Computed values

HfTi$_{2}$O$_{6}$(10$\bar{1}$1) in P$\bar{3}$1m, #162 by r2SCAN -> surface energy σ 1.0 J/m^2
ReCr$_{2}$O$_{6}$(001) in P4$_{2}$/mnm, #136, 9.0 Å film by CHGNet 0.3.0 (machine-learned potential) -> surface energy σ 0.9 J/m^2
CaMgPd(101) in Pnma, #62 by r2SCAN -> surface energy σ 0.8 J/m^2
CsKSb(11$\bar{2}$0) in R$\bar{3}$m, #166 by r²SCAN+rVV10 -> surface energy σ 0.3 J/m^2
LaSnBi(111) in Cmcm, #63 by r²SCAN+rVV10 -> surface energy σ 0.9 J/m^2
IrZn$_{2}$Ge(0001) in P6$_{3}$/mmc, #194, 16.4 Å film by r²SCAN+rVV10 (remark: doubtful: it includes the strain energy of another functional's geometry) -> surface energy σ 1.4 J/m^2
Mn$_{2}$FeB$_{2}$(221) in P4/mbm, #127 by r2SCAN -> surface energy σ 2.9 J/m^2
SmRhSn(20$\bar{2}$1) in P$\bar{6}$2m, #189 by r2SCAN -> surface energy σ 1.2 J/m^2
Ac3AlN in Pm-3m, (100) surface by r2SCAN -> surface energy σ 0.7 J/m^2
Al$_{2}$ZrSn$_{4}$O$_{13}$(001) in P2/m, #10 by r2SCAN (remark: may be polar) -> surface energy σ 1.2 J/m^2
LaCuOTe(101) in P4/nmm, #129 by r2SCAN -> surface energy σ 0.7 J/m^2
YRh$_{3}$(10$\bar{1}$2) in P6$_{3}$/mmc, #194 by r²SCAN+rVV10 -> surface energy σ 2.3 J/m^2
AuCu$_{2}$In$_{4}$(100) in C2/m, #12, 10.7 Å film by r2SCAN -> surface energy σ 1.0 J/m^2
Cs$_{8}$CrO$_{5}$(N$_{3}$)$_{3}$F(1$\bar{1}$1) in P1, #1, no spin by r²SCAN+rVV10 (remark: may be polar) -> surface energy σ 0.3 J/m^2
LaPdSb$_{2}$(100) in P4/nmm, #129, 4.5 Å film by PBEsol -> surface energy σ 0.9 J/m^2
SrPb$_{2}$Te$_{3}$(10$\bar{1}$0) in P$\bar{3}$m1, #164, 11.9 Å film by SOGGA -> surface energy σ 0.6 J/m^2
Fe$_{3}$In$_{3}$Si$_{2}$(1$\bar{1}$0) in P$\bar{1}$, #2 by r2SCAN -> surface energy σ 0.8 J/m^2
ULa2O6 in P-3m1, (11-20) surface, 3.9 Å film by r²SCAN+rVV10 -> surface energy σ 0.9 J/m^2
AgAsSe(100) in Pnma, #62 by r2SCAN -> surface energy σ 0.2 J/m^2
Bi$_{6}$RuO$_{12}$(10$\bar{1}$) in P$\bar{1}$, #2, Bi termination above O and BiO by r2SCAN -> surface energy σ 0.3 J/m^2
Ca$_{2}$Ta$_{2}$O$_{7}$(011) in Imma, #74 by r2SCAN -> surface energy σ 1.4 J/m^2
HgBeTe2 in Pna21, (120) surface by r²SCAN+rVV10 -> surface energy σ 0.3 J/m^2
Li2Ti4O9 in P-3c1, (10-14) surface by r2SCAN (remark: may be polar) -> surface energy σ 1.2 J/m^2
BaSn$_{7}$S$_{8}$(0001) in R3, #146 by r²SCAN+rVV10 -> surface energy σ 0.4 J/m^2